DFT results

Q: What does r2SCAN+rVV10 shifted to the HSE06 gap give for Ca3MgBr2Cl6 (C2/m)?
A: The refractive index at long wavelengths is 1.71, the electronic permittivity is 2.93, the refractive index at 589 nm is 1.73, the birefringence at long wavelengths is 0.030, the birefringence at 589 nm is 0.033 and the Abbe number is 43.

Task: estimate the r²SCAN result for InZnRh4Sc2 (P4/mmm).
Answer: elastic constant (C11) 271 GPa, elastic constant (C12) 103 GPa, elastic constant (C13) 124 GPa, elastic constant (C33) 256 GPa, elastic constant (C44) 82.4 GPa and elastic constant (C66) 63.0 GPa

Task: estimate the r2SCAN+U result for InFeF6 (P-31c) (at 300 K).
Answer: lattice thermal conductivity (a) 3.6 W/(m K), lattice thermal conductivity (b) 3.6 W/(m K) and lattice thermal conductivity (c) 6.7 W/(m K)

Task: estimate the r2SCAN+rVV10 result for TaAg3Te4 (P-43m) (at 600 K).
Answer: frequency below which heat is carried (50%) 16 cm-1 and frequency below which heat is carried (90%) 36 cm-1

Task: estimate the r²SCAN result for Tc2Ba3LiO9 (P-3m1).
Answer: field gradient Vzz (Li) -0.03 ×10²¹ V/m², field gradient Vzz (Tc) -1.19 ×10²¹ V/m², field gradient's asymmetry (Tc) 0.45, quadrupole coupling size (Tc) 3.71 MHz and highest NQR line (Tc) 0.608 MHz

Task: estimate the LDA result for monoclinic TaBiBa2O6 (+1% biaxial strain in the (100) plane).
Answer: energy relative to the unstrained cell 2.877 meV/atom and mean in-plane stress, positive in tension 2.965 GPa

Q: What does r2SCAN+rVV10 with HSE06 band edges give for a cubic CaF2(110)/trigonal PbSb2O6(11-20) heterostructure?
A: The valence offset (film less substrate) is -2.97 eV and the conduction offset (film less substrate) is 3.31 eV.

Q: What does PBEsol give for Au3In (Pmmn)?
A: The lowest optical phonon at the zone centre (negative if imaginary) is 44.70 cm⁻¹.

Q: What does r2SCAN with the gap of HSE06, with independent particles give for trirutile Cr2TeO6?
A: The film's extinction coefficient k at 248 nm is 0.35 and the film's refractive index n at 248 nm is 2.45.

Task: estimate the r2SCAN+rVV10 result for YbSrCs2Sb2 (P-4m2).
Answer: volume 44.4 Å³ per atom

Q: What does r2SCAN+rVV10 give for In2SeS (Cc)?
A: The density is 5.55 g/cm³, the energy above competing phases is 22 meV/atom and the cohesive energy is 3.41 eV/atom.

Task: estimate the r2SCAN+rVV10 result for Tb2LaCs3Te6 (C2/m).
Answer: formation energy -1.70 eV per atom